DFT results

At the r2SCAN level, Sc$_{4}$PS$_{3}$ in Cmmm, orthorhombic shows an imaginary part of the interband dielectric function at 0.5 eV of 56, an imaginary part of the interband dielectric function at 0.75 eV of 15, an imaginary part of the interband dielectric function at 1 eV of 5.5, an imaginary part of the interband dielectric function at 1.25 eV of 3.2, an imaginary part of the interband dielectric function at 1.5 eV of 2.2 and an imaginary part of the interband dielectric function at 2 eV of 1.8.
According to r2SCAN+rVV10, Sn$_{2}$BiTe in I4$_{1}$/amd, tetragonal has an imaginary part of the interband dielectric function at 3 eV of 6.9 and an imaginary part of the interband dielectric function at 5 eV of 1.9.
At the r2SCAN level, SrAg2In5 in Immm shows an imaginary part of the interband dielectric function at 3 eV of 11 and an imaginary part of the interband dielectric function at 5 eV of 2.5.
At the r2SCAN level, Zr$_{2}$PtAuAl$_{2}$ in P$\bar{6}$m2, hexagonal shows an imaginary part of the interband dielectric function at 0.5 eV of 35, an imaginary part of the interband dielectric function at 0.75 eV of 25, an imaginary part of the interband dielectric function at 1 eV of 20, an imaginary part of the interband dielectric function at 1.25 eV of 19, an imaginary part of the interband dielectric function at 1.5 eV of 19 and an imaginary part of the interband dielectric function at 2 eV of 23.
At the r2SCAN+rVV10 level, Zr$_{2}$SiAsSe$_{2}$ in P$\bar{4}$m2, tetragonal shows an imaginary part of the interband dielectric function at 0.5 eV of 25, an imaginary part of the interband dielectric function at 0.75 eV of 12, an imaginary part of the interband dielectric function at 1 eV of 12, an imaginary part of the interband dielectric function at 1.25 eV of 13, an imaginary part of the interband dielectric function at 1.5 eV of 12 and an imaginary part of the interband dielectric function at 2 eV of 12.
According to r2SCAN, Zr$_{5}$Ir$_{2}$ in C2/c, monoclinic has an imaginary part of the interband dielectric function at 0.5 eV of 78, an imaginary part of the interband dielectric function at 0.75 eV of 54, an imaginary part of the interband dielectric function at 1 eV of 42, an imaginary part of the interband dielectric function at 1.25 eV of 37, an imaginary part of the interband dielectric function at 1.5 eV of 31 and an imaginary part of the interband dielectric function at 2 eV of 21.
At the r2SCAN level, UNbB$_{4}$ in P6/mmm, hexagonal shows an imaginary part of the interband dielectric function at 0.5 eV of 89, an imaginary part of the interband dielectric function at 0.75 eV of 61, an imaginary part of the interband dielectric function at 1 eV of 50, an imaginary part of the interband dielectric function at 1.25 eV of 37, an imaginary part of the interband dielectric function at 1.5 eV of 32 and an imaginary part of the interband dielectric function at 2 eV of 27.
At the r2SCAN level, Y$_{2}$AuSe in Cmcm, orthorhombic shows an imaginary part of the interband dielectric function at 3 eV of 4.1 and an imaginary part of the interband dielectric function at 5 eV of 6.8.
According to r2SCAN, CaAu$_{6}$Al in P4/mmm, tetragonal has an imaginary part of the interband dielectric function at 3 eV of 7.5 and an imaginary part of the interband dielectric function at 5 eV of 5.1.
According to r2SCAN, La$_{2}$CuIn$_{2}$ in C2/m, monoclinic has an imaginary part of the interband dielectric function at 3 eV of 8.9 and an imaginary part of the interband dielectric function at 5 eV of 7.5.
At the r2SCAN level, HfCuGe in P63/mmc shows an imaginary part of the interband dielectric function at 0.5 eV of 19, an imaginary part of the interband dielectric function at 0.75 eV of 22, an imaginary part of the interband dielectric function at 1 eV of 21, an imaginary part of the interband dielectric function at 1.25 eV of 21, an imaginary part of the interband dielectric function at 1.5 eV of 23 and an imaginary part of the interband dielectric function at 2 eV of 22.
According to r2SCAN, SmCuSn in P6$_{3}$mc, hexagonal has an imaginary part of the interband dielectric function at 3 eV of 11 and an imaginary part of the interband dielectric function at 5 eV of 10.
At the r2SCAN level, Hf$_{6}$NiRh$_{5}$ in Immm, orthorhombic shows an imaginary part of the interband dielectric function at 0.5 eV of 138, an imaginary part of the interband dielectric function at 0.75 eV of 61, an imaginary part of the interband dielectric function at 1 eV of 25, an imaginary part of the interband dielectric function at 1.25 eV of 13, an imaginary part of the interband dielectric function at 1.5 eV of 12 and an imaginary part of the interband dielectric function at 2 eV of 8.8.
According to r2SCAN, TiNbSn$_{4}$ in I4/mcm, tetragonal has an imaginary part of the interband dielectric function at 3 eV of 17 and an imaginary part of the interband dielectric function at 5 eV of 10.
According to r2SCAN, Pt$_{7}$Ag$_{6}$ in R$\bar{3}$m, rhombohedral has an imaginary part of the interband dielectric function at 0.5 eV of 103, an imaginary part of the interband dielectric function at 0.75 eV of 62, an imaginary part of the interband dielectric function at 1 eV of 44, an imaginary part of the interband dielectric function at 1.25 eV of 39, an imaginary part of the interband dielectric function at 1.5 eV of 26 and an imaginary part of the interband dielectric function at 2 eV of 19.
According to r2SCAN, LaAuGa$_{4}$ in P2$_{1}$/m, monoclinic has an imaginary part of the interband dielectric function at 0.5 eV of 117, an imaginary part of the interband dielectric function at 0.75 eV of 79, an imaginary part of the interband dielectric function at 1 eV of 50, an imaginary part of the interband dielectric function at 1.25 eV of 37, an imaginary part of the interband dielectric function at 1.5 eV of 30 and an imaginary part of the interband dielectric function at 2 eV of 25.
At the r2SCAN level, Rh5Pt4Zn in Pmmm shows an imaginary part of the interband dielectric function at 0.5 eV of 222, an imaginary part of the interband dielectric function at 0.75 eV of 108, an imaginary part of the interband dielectric function at 1 eV of 81, an imaginary part of the interband dielectric function at 1.25 eV of 54, an imaginary part of the interband dielectric function at 1.5 eV of 39 and an imaginary part of the interband dielectric function at 2 eV of 25.
At the r2SCAN+rVV10 level, GeIrS$_{4}$ in C2/m, monoclinic shows an imaginary part of the interband dielectric function at 3 eV of 8.9 and an imaginary part of the interband dielectric function at 5 eV of 8.1.
According to r2SCAN, MgMnCu$_{4}$Ga$_{2}$ in P4/mmm, tetragonal has an imaginary part of the interband dielectric function at 3 eV of 17 and an imaginary part of the interband dielectric function at 5 eV of 7.0.
According to r2SCAN, ZrPdPt$_{4}$ in Cmcm, orthorhombic has an imaginary part of the interband dielectric function at 3 eV of 21 and an imaginary part of the interband dielectric function at 5 eV of 8.7.
According to r2SCAN, La$_{2}$RhPd$_{3}$As$_{4}$ in P$\bar{4}$m2, tetragonal has an imaginary part of the interband dielectric function at 3 eV of 10 and an imaginary part of the interband dielectric function at 5 eV of 7.9.
At the r2SCAN level, Mg$_{4}$In$_{5}$Ga in P$\bar{1}$, triclinic shows an imaginary part of the interband dielectric function at 3 eV of 6.2 and an imaginary part of the interband dielectric function at 5 eV of 1.1.
At the r2SCAN level, NdMnGe in P4/nmm, tetragonal shows an imaginary part of the interband dielectric function at 0.5 eV of 8.3, an imaginary part of the interband dielectric function at 0.75 eV of 26, an imaginary part of the interband dielectric function at 1 eV of 23, an imaginary part of the interband dielectric function at 1.25 eV of 22, an imaginary part of the interband dielectric function at 1.5 eV of 21 and an imaginary part of the interband dielectric function at 2 eV of 22.
At the r2SCAN level, Ti$_{3}$Nb$_{3}$Ge$_{2}$Si in P$\bar{6}$2m, hexagonal shows an imaginary part of the interband dielectric function at 0.5 eV of 58, an imaginary part of the interband dielectric function at 0.75 eV of 39, an imaginary part of the interband dielectric function at 1 eV of 33, an imaginary part of the interband dielectric function at 1.25 eV of 32, an imaginary part of the interband dielectric function at 1.5 eV of 33 and an imaginary part of the interband dielectric function at 2 eV of 30.